1. Ca2AgZn3Sn4 (space group P-4m2), neutral Sn vacancy (site 1 of 3), 30-atom cell: r²SCAN largest shift of a host atom 2.712 Å
2. Mo2SnSe6 (space group Cm), neutral Mo interstitial, 27-atom cell: r²SCAN+rVV10 largest shift of a host atom 0.779 Å